With HSE06, we obtain for MgZnSi2As4 [I-4] a total spin moment of 0.00 μB/formula unit.

With r²SCAN+U, we obtain for LiMn2(PO4)3 [P-1] a net moment per formula unit of 0.00 μB.

Calculations on AgGaB4S8 [P-4] with r²SCAN yield a total spin moment of 0.00 μB per formula unit.

Calculations on TiRuO4 [C2/m] with r²SCAN (remark: another spin order may be lower) yield a total magnetization of 2.00 μB per formula unit.

With r²SCAN+U, we obtain for NaCu2AcF8 [I422] a total spin moment of 0.00 μB/formula unit.

Calculations on BiCrSe3 [Pnma] with r²SCAN+rVV10 (remark: the magnetic order is undecided) yield a net magnetic moment of 3.0 μB/formula unit.

With r²SCAN+rVV10, we obtain for PbTe2 [I4/mcm] a total magnetic moment of 0.00 μB per formula unit.

With r²SCAN, we obtain for Rh2In2Sn [P-4c2] a total spin moment of 0.00 μB per formula unit.

Calculations on Cs2MoOBr5 [I4mm] with AM05 (remark: another spin order may be lower) yield a total magnetic moment of 1.00 μB/formula unit.

With r²SCAN+U+rVV10, we obtain for KCr2F5 [P4/mmm] a total spin moment of 0.00 μB/formula unit.

With r²SCAN+U, we obtain for P2-type sodium cobalt oxide a net moment of 0.00 μB/formula unit.

Calculations on Tl3Mn2ScTe6 [C2/m] with r²SCAN+rVV10 yield a net moment per formula unit of 8.39 μB.

Calculations on Y2GaSn [P2_1/m] with r²SCAN+rVV10 (remark: the magnetic order is undecided) yield a magnetic moment per formula unit of 0.31 μB.

Calculations on CuZn5O6 [P3m1] with HSE06 (remark: another spin order may be lower) yield a total spin moment per formula unit of 1.00 μB.

With PBEsol+SOC, we obtain for Mn2Hg2SeTe3 [P3m1] (remark: not the ground state) a net moment per formula unit of 9.92 μB.

With r²SCAN+U, we obtain for RaBaFeTeO6 [Cccm] a net magnetic moment of 0.00 μB/formula unit.